When Mg$_{2}$Ag$_{5}$Au [Pbam, #55] is calculated with r2SCAN, the hyperbolic window width is 0.00 eV and the interband ε$_{2}$ averaged over 800–2500 nm is 15. We ran r2SCAN on ScHf2Pd3 [P4/mmm] and found that its hyperbolic window width is 0.00 eV and its interband ε$_{2}$ averaged over 800–2500 nm is 23. We ran r2SCAN on Y$_{6}$Au$_{5}$ [Immm, #71] and found that its hyperbolic window width is 0.00 eV and its interband ε$_{2}$ averaged over 800–2500 nm is 43. When LiMnTeO$_{6}$ [P312, #149] is calculated with r2SCAN, the hyperbolic window width is 0.00 eV and the interband ε$_{2}$ averaged over 800–2500 nm is 4.0. When YHfZn$_{4}$ [Pmmm, #47] is calculated with r2SCAN, the hyperbolic window width is 0.00 eV and the interband ε$_{2}$ averaged over 800–2500 nm is 27. We ran r2SCAN on Ca$_{2}$RhPd$_{3}$Ga$_{4}$ [P$\bar{4}$m2, #115] and found that its hyperbolic window width is 0.00 eV and its interband ε$_{2}$ averaged over 800–2500 nm is 48. We ran r2SCAN on Y$_{8}$As$_{3}$PSe$_{4}$ [R$\bar{3}$m, #166] and found that its hyperbolic window width is 0.00 eV and its interband ε$_{2}$ averaged over 800–2500 nm is 3.6. We ran r2SCAN on Zr$_{2}$Rh$_{2}$Al [Immm, #71] and found that its hyperbolic window width is 0.00 eV and its interband ε$_{2}$ averaged over 800–2500 nm is 36. We ran r2SCAN on LuRhIn5 [P4/mmm] and found that its hyperbolic window width is 0.00 eV and its interband ε$_{2}$ averaged over 800–2500 nm is 31. When TiNbPdCu [P4mm, #99] is calculated with r2SCAN, the hyperbolic window width is 0.00 eV and the interband ε$_{2}$ averaged over 800–2500 nm is 31. When La$_{4}$Bi$_{2}$PTe [P2/m, #10] is calculated with r2SCAN+rVV10, the hyperbolic window width is 0.00 eV and the interband ε$_{2}$ averaged over 800–2500 nm is 3.0. We ran r2SCAN on Ir$_{2}$CuGa$_{2}$ [P4/mbm, #127] and found that its hyperbolic window width is 0.00 eV and its interband ε$_{2}$ averaged over 800–2500 nm is 34.